We ran DFT (r2SCAN) on Pt2In3 (P-3m1, #164) and found that its mean atomic volume is 20.1 A^3/atom.
When LaInGeN2O2 (P3m1) (on the lattice of LaYGeN2O2) is calculated with DD-RSH-CAM, the calculated band-gap energy is 2.12 eV.
When VO2 (vanadium(IV) oxide) (C2/m, #12) is calculated with r2SCAN+U, the ΔE_hull is 18 meV per atom and the ρ_calc is 4.15 g/cm3. Experiment gives VO2 (P21/c) a density of 4.65 g/cm³.
When SrPd4O8 (R-3m) (at 300 K) is calculated with DFT (r2SCAN), the median phonon MFP for thermal transport is 25 nm, the median group velocity of heat-carrying phonons is 2.7 km s⁻¹ and the median relaxation time of heat-carrying phonons is 9.1 ps.
We ran r2SCAN+rVV10 shifted to the HSE06 gap on RbTcO2F4 (P-421m) and found that its energy at which direct absorption first reaches 1 per micrometre is 4.25 eV, its calculated absorption threshold measured from the band-gap energy is 0.02 eV, its energy at which direct absorption first reaches 10 per micrometre is 5.24 eV, its direct absorption coefficient at 589 nm is 0.00 per μm and its photovoltaic efficiency limit of a 0.5 μm film from direct optical transitions is 0.0 %.
We ran DFT (r2SCAN) on V10Ge6N (P-31m) and found that its net spin moment is 0.04 Bohr magnetons per atom.
When CaAu2SiS4 (I222) is calculated with DFT-PBEsol (remark: doubtful: it relaxed to a cell whose proportions differ from the given one's by over 8%), the calculated E_g^dir is 1.737 eV.
When amorphous Ge11Sb10Te79 is calculated with r2SCAN with HSE06's shift (remark: a learned potential made the glass; this method failed a lab check: Tauc gap, between like materials), the calculated optical band gap (Tauc) is 0.470 eV.
We ran BEEF-vdW on FeBi (P63/mmc) (compare: elements) and found that its formation energy calculated with the BEEF-vdW functional is 0.390 eV/atom and its BEEF-vdW ensemble standard deviation of the formation energy is 0.144 eV/atom.
When Mg2Al3 (R-3m, #166) is calculated with DFT (r2SCAN), the ρλ along the worst axis is 8.43 ×10⁻¹⁶ Ω m².
When a neutral missing O atom (VO) in La2ScMgO (P4/mmm, #123) (O-rich growth conditions) is calculated with DFT (r2SCAN), the formation enthalpy is 7.15 eV.
When a Sb-on-Te substitution (SbTe) in CdTe (cadmium(II) telluride) is calculated with hybrid DFT (HSE06) (remark: further charges may be stable), the trap level E_t − E_v (+1/0) is 0.07 eV, the trap depth E_c − E_t (+1/0) is 1.51 eV, the trap level E_t − E_v (0/−1) is 0.43 eV and the trap depth E_c − E_t (0/−1) is 1.15 eV. In the lab, CdTe (F-43m) shows a defect level above the valence band of 0.28 eV (single crystal, for Sb, acceptor, Sb on Te site, Hall effect) and a defect level above the valence band of 280 meV (for Sb, acceptor ionization energy, Te site).
We ran DFT (r2SCAN) on ordered ScTe0.75Se0.25 (Cmmm, #65) and found that its mean atomic volume is 24.3 A^3/atom.
We ran r2SCAN+rVV10 on PdRhTe6 (R-3, #148) and found that its EFG tensor eigenvalue V_zz for Pd is -1.90 ×10²¹ V/m², its EFG asymmetry (Pd) is 0.00, its Pd quadrupolar coupling constant C_Q (absolute value) is 30.3 MHz, its highest NQR transition frequency for Pd is 9.10 MHz, its EFG tensor eigenvalue V_zz for Rh is -2.45 ×10²¹ V/m² and its EFG asymmetry (Rh) is 0.00.
When RbLiPaSe3 (Cmcm, #63) is calculated with r2SCAN+rVV10, the abs(m_spin) on Pa (SOC) is 0.90 μB.
We ran r2SCAN+rVV10 on C17H21NO (P-1, #2) and found that its N quadrupolar coupling constant C_Q (absolute value) is 3.84 MHz and its highest NQR transition frequency for N is 2.99 MHz.
When Zn3Al24O40 (Cm, #8) is calculated with hybrid DFT (HSE06), the calculated energy gap for one spin direction is 5.88 eV.
We ran r2SCAN with HSE06 band edges on the O self-interstitial (O_i) in SrTeO4 (strontium tellurate) (Pbcn, #60) (remark: further charges may be stable) and found that its number of unpaired electrons (q = +1) is 1, its number of unpaired electrons (q = 0) is 0.00, its number of unpaired electrons (q = -1) is 1 and its number of unpaired electrons (q = -2) is 0.00.
We ran r2SCAN+U on RbTl2CeCl6 (P2_1/c, #14) and found that its volume magnetization μ_0M is 0.034 T.
We ran r2SCAN+U on CsOs3W2O14 (R-3m, #166) and found that its modulus of rigidity is 23 GPa and its Young's modulus of elasticity is 57 GPa.
When Ba3In5 (Cmcm, #63) is calculated with DFT (r2SCAN), the modulus of rigidity is 21.6 GPa, the Young's modulus of elasticity is 52.9 GPa, the Poisson coefficient is 0.22, the ρ_calc is 5.88 g/cm3, the bulk modulus −V(∂P/∂V) is 31.9 GPa and the A^U is 0.21.
When Na2PdO2 (Immm, #71) is calculated with DFT (r2SCAN), the mean atomic volume is 13.4 A^3/atom.
We ran r2SCAN+D3(BJ) on C7H8N4S (P21) (-2% biaxial strain in the (001) plane) and found that its strain-induced change in total energy is 0.695 meV per atom and its average in-plane normal stress (+ tensile, − compressive) is -0.596 GPa.
We ran SOGGA on Ag2CuNiIn4 (P-6m2, #187) (2/2 SL) and found that its ΔH_f is 0.06 eV/atom.